PBEsol run on TiV2Nb2Cr2 [C2/m] finished: volume of the conventional unit cell (14 atoms) = 198.7 Å³
RPBE run on hexagonal antiperovskite Ba3NSb [P63/mmc] finished: unit cell volume (Z = 2) = 360.2 Å³